Computed values

A (001) slab of tetragonal Ruddlesden-Popper Hf2Sr3O7 (top layer O, then Sr, from the bulk band edges) was studied in r2SCAN, where its surface EA equals 0.3 eV.
Within r2SCAN+rVV10, a (0001) slab of rhombohedral Sc2CF2 in R-3m (top layer F, then Sc, from the bulk band edges) is found to have a surface EA of 3.8 eV.
Within HSE06, a (001) slab of monoclinic SrNi2(PO4)2·2H2O in C2/m (top layer a half layer of Ni, then OH, from the bulk band edges) is found to have a surface EA of 2.2 eV.
Within HSE06, a (110) slab of orthorhombic VAg3Se2S2 in Cmm2 (top layer a half layer of Ag, then Se, from the bulk band edges) is found to have a surface EA of 3.0 eV.
Within r2SCAN, a (110) slab of tetragonal SnCrGaO6 in P4_2nm (top layer O, then 2 O, from the bulk band edges) is found to have a surface EA of 6.5 eV.
A (201) slab of monoclinic ScSe2 in C2/m (top layer Se, then Se and Sc, from the bulk band edges) was studied in HSE06, where its surface EA equals 5.3 eV.
Within r2SCAN, a (10-12) slab of trigonal Zn2SrP2 in P-3m1 (top layer P, then Zn, from the bulk band edges) is found to have a surface EA of 3.2 eV.
Within r2SCAN+U, a (10-14) slab of rhombohedral VMgO2 in R-3m (top layer VMgO2, then VMgO2, from the bulk band edges) is found to have a surface EA of -0.2 eV.